When Ni3PtSi4 (space group P21/m) is calculated with r²SCAN, the superconducting temperature at other mu star (0.10) is 0.00 K and the superconducting temperature at other mu star (0.16) is 0.00 K.

When a neutral oxygen vacancy (VO) in CaMn(BO3)2 (space group R-3) is calculated with r²SCAN+rVV10, the change of the net moment by a vacancy is 2 μB.

We ran r²SCAN on Ag2(NH3)(N5)2 (space group P21/c) and found that its mean electron effective mass is 15.00 electron masses.

When Cs2NaSmI6 (space group Fm-3m) is calculated with r²SCAN+rVV10 (remark: 4f levels left out), the energy above hull is 15 meV/atom, the density is 4.39 g/cm³ and the formation energy with spin-orbit coupling is -1.662 eV/atom.

We ran r²SCAN+rVV10 with HSE06 band edges on P63/mmc Hf(10-10) on Fm-3m BaS(100) (remark: this method failed a lab check: a barrier's change between two metals on one substrate) and found that its electron barrier is 0.0771 eV and its hole barrier is 2.99 eV.

Measurements on Be(NH3)2Cl2 (phase not stated) find a formation enthalpy of -843.9 kJ/mol (298.15 K). We ran r²SCAN+rVV10 on Be(NH3)2Cl2 (space group P21/c) and found that its formation energy is -0.90 eV per atom.

When LiCuO2 (space group C2/m) is calculated with HSEsol, the volume is 9.0 Å³ per atom.

When Er2CoSi2 (space group C2/m) is calculated with r²SCAN, the absorption of a small sphere in water (400 to 700 nm) is 15 μm²/μm³ and the absorption of a small sphere in water (700 to 1350 nm) is 5.5 μm²/μm³.